First-principles data

DFT-r2SCAN predicts that Sc3ZnB4 (space group P-6m2, No. 187) has a unit cell volume of 100.0 Å³ and a number of atoms in the cell of 8.
DFT-r2SCAN predicts that CdIn2GeN4 (space group I-42m, No. 121) has a volume of the unit cell of 229.3 Å³ and a number of atoms in the cell of 16.
r²SCAN+rVV10 gives Ag2MnSe3S (space group P1) a conventional cell volume of 1705 Å³ and a number of formula units Z of 11.
r²SCAN+rVV10 gives SnGeO (space group P-1, No. 2) a unit cell volume (Z = 16) of 933.6 Å³.
PET-OMat-S (machine-learned potential) predicts that Au4Ag5Sn3 (space group P3m1, No. 156) has a unit cell volume (12 atoms) of 237.6 Å³ and a volume per atom of 19.80 Å³.
DFT-PBE gives lithium tantalate (space group C2/m, No. 12) a unit cell volume of 249.4 Å³ and a number of formula units Z of 4.
DFT-r2SCAN gives BeB2S4 (space group I-4) a cell volume V (Z = 2) of 198.0 Å³.
DFT-PBEsol predicts that Ni5In (space group Cmmm, No. 65) has a cell volume of 141.0 Å³, a number of atoms in the cell of 12 and a volume per atom of 11.75 Å³.
rev-vdW-DF2 gives B6N5As (space group Cm, No. 8) a volume of the conventional unit cell (Z = 2) of 275.3 Å³.
r²SCAN+rVV10 predicts that MnP-type nickel monosilicide (space group Pnma, No. 62) has a cell volume V (Z = 4) of 94.56 Å³.
DFT-r2SCAN gives Mg2HgZnSe4 (space group I-42m, No. 121) a cell volume V (16 atoms) of 417.4 Å³.
MACE-MPA-0 (machine-learned potential) gives Sr2Ni2As2N (space group P-1, No. 2) a unit cell volume of 134.3 Å³ and a number of formula units Z of 1.
HSE12s gives Sr2RuCuZn6 (space group C2/m, No. 12) a unit-cell volume of 429.4 Å³ and a number of formula units Z of 2.
DFT-r2SCAN gives AgPdAsO6 (space group P-31c) a cell volume V of 197.6 Å³ and a number of atoms in the cell of 18.
revTPSS gives antifluorite diberyllium boride (space group Fm-3m, No. 225) a unit cell volume of 94.68 Å³, a number of atoms in the cell of 12 and a volume per atom of 7.890 Å³.
DFT-PBEsol gives ZrPd2Au (space group I4/mmm, No. 139) a volume of the conventional unit cell of 130.6 Å³ and a number of formula units Z of 2.
DFT-r2SCAN predicts that LuAgPb (space group P-62m, No. 189) has a unit cell volume of 212.4 Å³ and a number of formula units Z of 3.
r²SCAN+rVV10 gives W2TiMoSe8 (space group Pmm2, No. 25) a volume of the unit cell (12 atoms) of 252.1 Å³.
vdW-DF3-opt2 gives o-lithium tetrahydroborate a cell volume V of 198.0 Å³, a number of atoms in the cell of 24 and a volume per atom of 8.250 Å³.
DFT-PBE predicts that MnPdPtNi (space group Pmmm, No. 47) has a conventional cell volume (4 atoms) of 55.57 Å³ and a volume per atom of 13.89 Å³.
DFT-r2SCAN predicts that half-Heusler NbIrGe (space group F-43m, No. 216) has a volume of the unit cell (12 atoms) of 214.6 Å³.
DFT (LDA) predicts that Ba2SrTi3O9 (space group P4mm, No. 99) has a conventional cell volume of 181.7 Å³ and a number of formula units Z of 1.
PET-OMat-S (machine-learned potential) gives aluminium tantalate (space group C2/c, No. 15) (remark: doubtful) a unit cell volume (Z = 4) of 236.6 Å³.
DFT-HSE06 predicts that ZrSn2 (space group P6_222, No. 180) has a unit cell volume of 202.6 Å³, a number of atoms in the cell of 9 and a volume per atom of 22.51 Å³.
DFT-PBE gives elemental mercury (space group P6/mmm, No. 191) (remark: doubtful) a volume of the unit cell (3 atoms) of 86.31 Å³.
BEEF-vdW predicts that HfPt2Al (space group Fm-3m, No. 225) has a cell volume V (Z = 4) of 271.2 Å³.
DFT-PBEsol gives tellurium dioxide (space group P2, No. 3) a unit cell volume (Z = 19) of 914.9 Å³ and a volume per atom of 16.05 Å³.
r²SCAN+U gives Cu2MgV2O8 (space group P2_1/c, No. 14) a unit-cell volume (52 atoms) of 616.7 Å³.
DFT-r2SCAN gives Pb2SSe (space group R-3m, No. 166) a unit cell volume (hexagonal axes) of 333.7 Å³ and a number of formula units Z of 3.
PET-OMat-S (machine-learned potential) gives YTh3P8 (space group Pm, No. 6) a unit cell volume (Z = 1) of 253.6 Å³.
HSEsol+SOC predicts that Ta4AlGe (space group I422, No. 97) has a cell volume V of 198.1 Å³ and a number of atoms in the cell of 12.
DFT-HSE06 predicts that Sc4In2O9 (space group P-3c1, No. 165) has a unit cell volume of 359.4 Å³ and a number of formula units Z of 2.